* FeCaSrGeO6 [P42/mmc, #131]: PET-OMat-S (machine-learned potential) transverse speed of sound in a polycrystal 4.165 km/s, elastic Debye temperature 607.5 K
* Cd3Co2FeRh3Sc3 [Imm2, #44]: PET-OMat-S (machine-learned potential) transverse speed of sound in a polycrystal 2.088 km/s, elastic Debye temperature 276.5 K
* TiPtSi [P63mc]: optPBE-vdW transverse speed of sound in a polycrystal 2.602 km/s, elastic Debye temperature 346.3 K
* intermetallic MnFe2Co3 [P4/mmm, #123]: HISS transverse speed of sound in a polycrystal 3.985 km/s, elastic Debye temperature 567.1 K
* NiB (nickel boride) [I41/amd, #141]: DFT (PBEsol) transverse speed of sound in a polycrystal 3.949 km/s, elastic Debye temperature 662.2 K
* intermetallic CrPd4 [I4/m, #87]: DFT (PBEsol) (remark: not the ground state) transverse speed of sound in a polycrystal 2.377 km/s, elastic Debye temperature 327.9 K